DFT results

At the r2SCAN+rVV10 level, C$_{24}$H$_{18}$N$_{4}$O$_{6}$PdS$_{2}$ [P-1] shows a cell volume V (Z = 1) of 589.1 Å³ and a volume per atom of 10.71 Å³.

At the DFT (r2SCAN) level, MgLa$_{2}$O$_{4}$ [Cmce] shows a cell volume V (28 atoms) of 384.7 Å³ and a volume per atom of 13.74 Å³.

At the hybrid DFT (HSE06) level, Cu$_{3}$Pt$_{2}$Ba [P6/mmm] shows a cell volume V of 108.8 Å³ and a number of formula units Z of 1.

At the hybrid DFT (HSE06) level, NiSr$_{2}$O$_{3}$Cl [P4/nmm] shows a cell volume V of 218.9 Å³ and a number of formula units Z of 2.

At the r2SCAN+rVV10 level, arsenic [C2/m] shows a cell volume V (4 atoms) of 87.67 Å³.

According to r2SCAN+U, CrLi$_{2}$F$_{6}$ [P4$_{2}$/mnm] has a cell volume V (Z = 2) of 183.4 Å³.

At the r2SCAN+rVV10 level, Ti$_{2}$SeS$_{2}$ [C2/m] shows a cell volume V of 726.4 Å³, a number of formula units Z of 8 and a volume per atom of 18.16 Å³.

According to DFT (PBEsol), NbTaHf [P3m1] has a cell volume V (Z = 1) of 56.16 Å³.